Q: What does r²SCAN with spin–orbit coupling give for free holes in SrPdF6 (R-3, no. 148) (remark: The holes are so heavy that they may hop rather than move in bands, which the calculation assumes)?
A: The maximum PF/τ at room temperature is 9.3 ×10¹⁰ W/(m K² s), the maximum PF/τ at 600 K is 7.9 ×10¹⁰ W/(m K² s) and the maximum PF/τ at 900 K is 7.3 ×10¹⁰ W/(m K² s).

Q: What does r²SCAN give for Ti3Ni3GeSi2 (P-62m, no. 189)?
A: The elastic shear modulus is 94.2 GPa, the Young's modulus is 240 GPa, the Poisson's ratio ν is 0.28, the theoretical density is 6.25 g/cm^3, the bulk modulus B is 179 GPa and the universal anisotropy index A^U is 0.33.

Task: estimate the r²SCAN+rVV10 result for La4BiTe3 (R-3m, no. 166).
Answer: absorption cross section per particle volume (C_abs/V) for a small sphere immersed in water, 400 to 700 nm 14 μm²/μm³ and absorption cross section per particle volume (C_abs/V) for a small sphere immersed in water, 700 to 1350 nm 19 μm²/μm³

Task: estimate the r²SCAN+rVV10 result for KTl3Th2Te6 (C2/m, no. 12).
Answer: average volume per atom 37.4 Å³/atom

Q: What does r²SCAN give for Lu2Mn12P7 (P-6)?
A: The Fermi-level DOS projected onto Lu 5d orbitals (per eV per Lu atom) is 0.46, the Fermi-level DOS projected onto Lu 4f orbitals (per eV per Lu atom) is 0.004, the Fermi-level DOS projected onto Mn 3d orbitals (per eV per Mn atom) is 0.73 and the Fermi-level DOS projected onto P 3p orbitals (per eV per P atom) is 0.11.

Q: What does r²SCAN with HSE06 band edges give for a P monovacancy in chalcopyrite GaAs0.5P0.5 (I-42d, no. 122) (remark: further charges may be stable)?
A: The zero-phonon line for electron capture in charge state +1 is 1.16 eV, the structural relaxation energy after a defect of charge +1 captures an electron is 0.37 eV, the average phonon energy for electron capture in charge state +1 is 16 meV, the lower limit of the Huang-Rhys parameter for electron capture at q = +1 is 22.8, the configuration-coordinate crossing-point barrier for electron capture by the +1 charge state is 0.42 eV and the luminescence peak if a centre of charge +1 captures an electron radiatively is 0.79 eV.

Task: estimate the r²SCAN result for Sc3Rh4Al (P4/mmm).
Answer: elastic shear modulus 72 GPa and Young's modulus 189 GPa

Q: What does r²SCAN give for La3Ga4Cl (I4/mcm)?
A: The electric field gradient (EFG) Vzz at gallium nuclei is 4.11 ×10²¹ V/m², the ηQ(Ga) is 0.28, the abs(CQ) for Ga is 17.0 MHz, the position of the highest-frequency peak in the gallium NQR spectrum is 8.61 MHz, the electric field gradient (EFG) Vzz at chlorine nuclei is -1.57 ×10²¹ V/m² and the ηQ(Cl) is 0.00.

Q: What does r²SCAN give for the (001) surface of Tm(SeO3)Cl (Pnma) (ending in Cl over O)?
A: The specific surface energy is 0.80 J m⁻².

Q: What does r²SCAN give for Ba5Nb2O10 (Cmc21)?
A: The spontaneous polarization Ps is 2.1 μC cm⁻², the upper limit of the energy barrier to polarisation reversal is 13.4 meV per atom, the polar double-well depth (upper bound) is 13.4 meV per atom, the intrinsic coercive field Ec (upper bound) is 94.1 MV/cm and the nonpolar reference energy per atom above the polar state is 13.4 meV per atom.

Task: estimate the r²SCAN result for CePdAl (P-62m).
Answer: μ0M 0.20 T and spin polarisation P(EF) 47 %

Q: What does r²SCAN give for AgZnPS4 (Pna21, no. 33)?
A: The hole effective mass along a is 1.1 m₀, the hole mass along the b-axis is 1.1 m₀ and the c-axis hole mass mh,c is 1.7 m₀.

Q: What does r²SCAN+rVV10 give for the (10-1) surface of MnSn5Se6 (C2/m) (ending in Se over MnSn5Se4)?
A: The calculated band gap at the surface is 0.28 eV.

Q: What does PET-MAD-S 1.6 (machine-learned potential) give for Ti6AlSiC4 (P-6m2, no. 187)?
A: The formation energy per atom is -0.95 eV per atom.

Task: estimate the r²SCAN+U result for Ba2NpO5 (C2/c, no. 15).
Answer: max. atomic-sphere spin moment ms 1.01 μ_B, average spin splitting within 1 eV below the valence band maximum 0.024 eV, avg. spin splitting (CBM to CBM + 1 eV) 0.015 eV and ΔE (lowest non-altermagnetic order minus lowest altermagnetic order) -0.1 meV per magnetic atom

Task: estimate the HISS result for a sheet of SnZnSSe (P3m1) (1 layer).
Answer: calculated direct band gap 3.084 eV and hole effective mass (harmonic mean over directions) 1.949 m₀